Q: What does DFT-r2SCAN give for C1 N1 V6 (space group P-1)?
A: The shear modulus is 97 GPa and the Young's modulus is 256 GPa.

Task: estimate the r2SCAN+rVV10 result for Be1 Cu2 Te4 Zn1 (space group I-42m).
Answer: shear modulus 17 GPa and Young's modulus 47 GPa

Q: What does DFT-r2SCAN give for C3 Hf5 Sn2 (space group R-3m)?
A: The shear modulus is 112 GPa, the Young's modulus is 273 GPa, the Poisson ratio is 0.22, the density is 11.8 g/cm³, the hydrostatic bulk modulus is 162 GPa and the universal anisotropy index is 0.00.

Q: What does DFT-r2SCAN give for Ru1 V2 (space group I4/mmm)?
A: The shear modulus is 113 GPa and the Young's modulus is 296 GPa.

Q: What does DFT-r2SCAN give for Co1 Ir2 Zn1 (space group R3m)?
A: The shear modulus is 120 GPa, the Young's modulus is 312 GPa, the Poisson ratio is 0.30, the density is 15.8 g/cm³, the hydrostatic bulk modulus is 254 GPa and the universal anisotropy index is 0.61.

Task: estimate the DFT-r2SCAN result for Au7 Mg12 Sr2 (space group P-6).
Answer: shear modulus 19.3 GPa, Young's modulus 52.3 GPa, Poisson ratio 0.35, density 6.76 g/cm³, hydrostatic bulk modulus 59.9 GPa and universal anisotropy index 0.84

Q: What does DFT-r2SCAN give for TaNb4Sb4 (space group I4/m)?
A: The shear modulus is 56.4 GPa, the Young's modulus is 143 GPa, the Poisson ratio is 0.27, the density is 8.98 g/cm³, the hydrostatic bulk modulus is 102 GPa and the universal anisotropy index is 1.4.

Q: What does DFT-r2SCAN give for Ca2 Ga1 In5 (space group I4/mmm)?
A: The shear modulus is 26.5 GPa, the Young's modulus is 65.8 GPa, the Poisson ratio is 0.24, the density is 6.06 g/cm³, the hydrostatic bulk modulus is 42.9 GPa and the universal anisotropy index is 0.05.

Q: What does DFT-r2SCAN give for Ag1 Ir1 S2 (space group P21/m)?
A: The shear modulus is 29.1 GPa, the Young's modulus is 80.3 GPa, the Poisson ratio is 0.38, the density is 7.71 g/cm³, the hydrostatic bulk modulus is 106 GPa and the universal anisotropy index is 4.8.

Task: estimate the DFT-r2SCAN result for In6 Ir1 O12 (space group R-3).
Answer: shear modulus 63 GPa and Young's modulus 169 GPa

Q: What does DFT-r2SCAN give for Au2 Mn1 Nb1 (space group P4/mmm)?
A: The shear modulus is 56.0 GPa, the Young's modulus is 150 GPa, the Poisson ratio is 0.34, the density is 13.4 g/cm³, the hydrostatic bulk modulus is 151 GPa and the universal anisotropy index is 0.82.

Q: What does r2SCAN+rVV10 give for K3 Mg2 Na1 O8 Si2 (space group Pca21)?
A: The shear modulus is 37 GPa and the Young's modulus is 93 GPa.

Task: estimate the DFT-r2SCAN result for Ce1 F2 I2 O6 (space group Pna21).
Answer: shear modulus 16.3 GPa, Young's modulus 43.8 GPa, Poisson ratio 0.35, density 5.24 g/cm³, hydrostatic bulk modulus 46.0 GPa and universal anisotropy index 1.5

Q: What does DFT-r2SCAN give for Bi2 Ca7 Si2 (space group R-3m)?
A: The shear modulus is 21 GPa and the Young's modulus is 53 GPa.

Task: estimate the DFT-r2SCAN result for Gd5 O12 Y3 (space group I212121).
Answer: shear modulus 61.1 GPa, Young's modulus 161 GPa, Poisson ratio 0.31, density 6.69 g/cm³, hydrostatic bulk modulus 144 GPa and universal anisotropy index 0.11

Task: estimate the DFT-r2SCAN result for Sr2Am2O5 (space group Cmcm).
Answer: shear modulus 36 GPa and Young's modulus 97 GPa